{"formula": "BaPt2P3", "sg": "P21/c", "xc": "r2SCAN + SOC", "remark": "The undoped crystal's own electrons and holes change the coefficient by 10 μV/K or more up to 10¹⁸ per cm³ at 300 K, up to 10²⁰ at 600 K and up to 10²⁰ at 900 K, and the second set's often at heavier doping and lower temperature too. Those values hang on the gap, and on giving electrons and holes the same relaxation time. r2SCAN usually makes a gap too narrow. HSE06 gives these bands a gap of 0.46 eV", "undoped conductivity over relaxation time (third, 300 K) [×10¹⁸ per Ω m s]": 0.034, "undoped conductivity over relaxation time (third, 600 K) [×10¹⁸ per Ω m s]": 0.52, "undoped conductivity over relaxation time (third, 900 K) [×10¹⁸ per Ω m s]": 1.7}
{"formula": "BaCoRhO6", "sg": "P1", "xc": "r2SCAN+U and HSE06", "remark": "signs depend on the cell's orientation", "piezoelectric strain coefficient (d31) [pC/N]": 2.1, "piezoelectric strain coefficient (d32) [pC/N]": -2.3, "piezoelectric strain coefficient (d33) [pC/N]": 0.6, "piezoelectric strain coefficient (d34) [pC/N]": 0.4, "piezoelectric strain coefficient (d35) [pC/N]": -2.3, "piezoelectric strain coefficient (d36) [pC/N]": -1.4}
{"formula": "thallium tantalum sulfide TlTaS3", "sg": "Pnma", "case": "substitutional tungsten on the tantalum site", "xc": "r2SCAN with HSE06 band edges", "zero phonon line (hole capture at charge 0) [eV]": 0.73, "relaxation energy (hole capture at charge 0) [eV]": 0.35, "mean phonon energy (hole capture at charge 0) [meV]": 25, "lower bound on the Huang Rhys factor (hole capture at charge 0)": 14.0, "classical barrier to nonradiative capture (hole capture at charge 0) [eV]": 0.11, "emission peak if radiative (hole capture at charge 0) [eV]": 0.38}
{"formula": "Ba-Fe-Al compound BaFeAl3", "sg": "Pm-3m", "xc": "r²SCAN", "permittivity at 633 nm (ε1)": 18, "permittivity at 633 nm (ε2)": 16}
{"formula": "antifluorite Li2O(111) deposited on rhombohedral ZnPdF6(01-12)", "xc": "r2SCAN+rVV10 with HSE06 band edges", "valence offset (film less substrate) [eV]": 2.41, "conduction offset (film less substrate) [eV]": 5.17}
{"formula": "cobalt tungsten phosphide CoWP2", "sg": "P63/mmc", "xc": "r²SCAN", "volume [Å³/atom]": 13}
{"formula": "Co3AsP", "sg": "Amm2", "xc": "r2SCAN+rVV10", "volume [Å³/atom]": 12}
{"formula": "Rh4Sn5", "sg": "Fmmm", "xc": "r²SCAN", "nearest neighbours (Rh–Sn) [Å]": 2.63}
{"formula": "FeRu2(CO)6Cl6·8H2O", "sg": "P-1", "xc": "r2SCAN+U+rVV10", "electron density of states mass [m_e]": 11, "effective density of conduction states at 300 K [per cm³]": 9.3e+20, "distance to the next conduction band of its spin [eV]": 0.00, "distance to the conduction bottom of the other spin [eV]": 0.00, "hole density of states mass [m_e]": 15, "effective density of valence states at 300 K [per cm³]": 1.4e+21}
{"formula": "titanium iridium boride Ti2Ir6B", "sg": "Fm-3m", "xc": "r²SCAN", "states at Fermi level with spin-orbit coupling [per eV per atom]": 0.33, "cohesive energy with spin-orbit coupling [eV/atom]": 6.72}
{"formula": "perovskite SrHfS3", "xc": "r2SCAN shifted to the HSE06 gap", "calculated onset above band gap [eV]": 0.98, "onset of direct absorption at 10 per μm [eV]": 3.43, "direct absorption at 589 nm [per μm]": 0.27, "efficiency of an ideal solar cell 0.5 μm thick by direct absorption [%]": 10.3}
{"formula": "magnesium mercury sulfide MgHgS2", "sg": "Cm", "case": "(010) face, outermost layer MgHgS2, subsurface MgHgS2", "xc": "r²SCAN", "outer atoms move out from slab middle (Mg) [Å]": -0.45}
{"formula": "lanthanum nickel antimonide La4Ni3Sb8", "sg": "I-42m", "xc": "r2SCAN+rVV10", "formation energy [eV/atom]": -0.9}
{"formula": "yttrium cobalt boride YCo4B4", "sg": "P42/n", "xc": "r²SCAN", "shear modulus [GPa]": 124, "Young's modulus [GPa]": 314, "Poisson ratio": 0.27, "density [g/cm³]": 6.78, "hydrostatic bulk modulus [GPa]": 223, "universal anisotropy index": 0.27}
{"formula": "cerium rhodium silicide Ce3Rh4Si4", "sg": "Immm", "xc": "r²SCAN", "plasma frequency [eV]": 2.29, "rms Fermi velocity [×10⁵ m/s]": 1.87, "resistivity times mean free path [×10⁻¹⁶ Ω m²]": 22.5, "lowest plasma frequency [eV]": 1.62, "highest plasma frequency [eV]": 2.81, "resistivity times mean free path along best axis [×10⁻¹⁶ Ω m²]": 14.6}
{"formula": "rubidium sodium manganese chloride Rb3NaMnCl6", "sg": "R-3m", "xc": "r2SCAN+U+rVV10", "mean Bader basin volume (Rb) [Å³]": 28.6, "mean Bader basin volume (Na) [Å³]": 8.9, "mean Bader basin volume (Mn) [Å³]": 11.4, "mean Bader basin volume (Cl) [Å³]": 35.0}